Simulation summary

## FeNi3(111)/RuGa2(010)
r²SCAN+rVV10 results
remark: this method failed a lab check: work of separation
work of separation: 3.67 J/m²

## foordite (SnNb2O6)
DFT (PBEsol) results
energy of formation: -2.46 eV/atom

## Pt_Ti at the TiN(001)/InP(001) interface, 1.43×10¹⁴ per cm²
HSE06 hybrid DFT results
remark: the contact is strongly strained; an idealized interface; the same calculation in r2SCAN failed its lab check on Si and Ge
segregation energy (from the interior of TiN): -4.49 eV

## MgAgHf2Zr2Pd2 (P4mm), 1 + 1 superlattice
MS-PBEl results
remark: doubtful: it includes the strain energy of another functional's geometry
energy of formation: -0.44 eV/atom

## Pd6AgAl2 (Fmmm)
AM05 results
density of states within about 0.2 eV of the Fermi level: 0.356 states/eV per atom

## monolayer Sb2Te3 on 1T-TaSe2
r²SCAN+rVV10 with HSE06 band edges results
remark: this method failed a lab check: a barrier's change between two contacts, against spectra
electron barrier: 0.417 eV
hole barrier: 0.317 eV

## L10 GaMn, Ga 2p core electrons, reference: gallium, in space group 64
r2SCAN meta-GGA results
binding energy from the Fermi level: 1116.31 eV
binding energy shift: -0.09 eV
initial state part of the shift: -0.16 eV
screening part of the shift: 0.07 eV

## GdK3P2 (Ibam)
r²SCAN+rVV10 results
mean spins with what they induce (Gd): 7 μB

## Sn2TiSe6 (C2/m), -1% biaxial strain in the (001) plane
HSE06 hybrid DFT results
remark: doubtful
calculated band gap: 0.43 eV

## Al2Ag5Mg (I4/mmm)
r²SCAN, from the Fermi surface results
mean plasma frequency: 7.33 eV

## PtCs2F6 (P-3m1)
r2SCAN meta-GGA results
strongest infrared line: 553 cm-1
strongest infrared line's intensity: 734 km/mol
total infrared intensity: 1290 km/mol
highest polar longitudinal frequency: 593 cm-1

## Ga2Ca3P4 (C2/c)
r2SCAN meta-GGA results
field gradient Vzz (Ga): 2.01 ×10²¹ V/m²
field gradient's asymmetry (Ga): 0.74
quadrupole coupling size (Ga): 8.31 MHz
highest NQR line (Ga): 4.52 MHz

## RuCaO4 (I41/amd)
r2SCAN meta-GGA results
rms displacement at 298 K (Ca, c): 0.105 Å
rms displacement at 298 K (Ca, perpendicular to c): 0.104 Å
rms displacement at 298 K (Ru, c): 0.096 Å
rms displacement at 298 K (Ru, perpendicular to c): 0.096 Å
rms displacement at 298 K (O, c): 0.124 Å
rms displacement at 298 K (O, perpendicular to c): 0.138 Å

## LiNpSb2O8 (Cmmm)
r²SCAN shifted to the HSE06 gap results
onset of direct absorption at 1 per μm: 3.45 eV
calculated onset above band gap: 0.59 eV
onset of direct absorption at 10 per μm: 5.26 eV
direct absorption at 589 nm: 0.00 per μm
efficiency of an ideal solar cell 0.5 μm thick by direct absorption: 1.3 %

## Cu2ScLa (Fm-3m)
PET-OMAD-S (machine-learned potential) results
lowest optical phonon at the zone centre (negative if imaginary): 70.12 cm⁻¹

## MnCd4S5 (R3m)
r²SCAN+rVV10 results
field gradient Vzz (Mn): -0.32 ×10²¹ V/m²
field gradient's asymmetry (Mn): 0.90
quadrupole coupling size (Mn): 2.55 MHz
highest NQR line (Mn): 0.685 MHz

## CaCu3Ge4O12 (Im-3)
r2SCAN meta-GGA results
mean Bader charge (Ca): 1.60 e
mean Bader charge (Cu): 1.22 e
mean Bader charge (Ge): 2.56 e
mean Bader charge (O): -1.29 e

## TiNF (Pmmn)
r²SCAN+rVV10 results
energy above hull: 60 meV/atom
cohesive energy: 6.05 eV/atom
density: 3.94 g/cm³

## AlPoBr (P21/c)
r²SCAN+rVV10 results
mean phonon frequency (Al): 284 cm-1
mean phonon frequency (Po): 76 cm-1
mean phonon frequency (Br): 90 cm-1

## Ir2BaSi9 (C2/c)
r2SCAN meta-GGA results
volume: 17.4 Å³/atom

## Mn6TmGe6 (P6/mmm)
r2SCAN meta-GGA results
unscreened plasma energy of free electrons: 2.08 eV
least unscreened plasma energy over polarisations: 1.36 eV
lowest plasmon: 19.22 eV
sunlight absorbed by an opaque piece: 47 %
daylight through a 10 nm film: 24 %
width of hyperbolic range: 0.00 eV

## NbBaO3 (P63/mmc)
r2SCAN meta-GGA results
mean electron mass: 1.10 m_e

## VNiAg2S4 (P-42m)
HSE06 hybrid DFT results
sizes of the largest moments within atomic spheres (Ni): 1.00 μB
sizes of the largest moments within atomic spheres (V): 0.47 μB

## TiPSe (Immm)
HSE06 hybrid DFT results
density of states within about 0.2 eV of the Fermi level: 0.118 states/eV per atom